First-principles data

We ran strained cells' stresses (r2SCAN+rVV10) on GeBr2F2 [#15] and found that its longitudinal modulus C_L as entered in AMSET is 16 GPa.

When holes in Al(OH)2Br·2H2O [C2/c] is calculated with r2SCAN with spin–orbit coupling (remark: The holes are so heavy that they may hop rather than move in bands, which the calculation assumes), the S (300 K, doping 1e+18 cm⁻³) is 754 uV/K, the S (300 K, doping 1e+19 cm⁻³) is 555 uV/K, the S (300 K, doping 1e+20 cm⁻³) is 358 uV/K and the S (300 K, doping 1e+21 cm⁻³) is 165 uV/K.

We ran DFT (r2SCAN) on Ba8PtAg2Au [#10] and found that its formation energy is -0.40 eV/atom.

When BaGa4Al3 [P4/mmm] is calculated with DFT (r2SCAN), the DOS at the Fermi level is 0.25 per eV per atom.

When Cd3In2Br8 [#12] is calculated with hybrid DFT (HSE06), the calculated direct gap E_g^dir is 3.13 eV and the calculated electronic band gap E_g with SOC included is 3.02 eV.

We ran hybrid DFT (HSE06) on V on Th's site in K3NaTh2O6 [C2/c] (site 4e at 0 0.25 0.25) and found that its (1+/0) defect level above the top of the valence band is 2.08 eV, its (1+/0) defect level below the bottom of the conduction band is 3.18 eV, its (0/1-) defect level above the top of the valence band is 3.21 eV, its (0/1-) defect level below the bottom of the conduction band is 2.05 eV, its (1-/2-) defect level above the top of the valence band is 4.39 eV and its (1-/2-) defect level below the bottom of the conduction band is 0.87 eV.

We ran DFT (r2SCAN) on the (10-1) facet of Ta3S5 [#1] (terminated by 5 S, with 5 Ta, 5 S and Ta beneath) and found that its WF is 5.95 eV.

When Sc11Mg9Co4 [#65] is calculated with DFT (r2SCAN), the cell volume per atom is 20.8 Å³ per atom.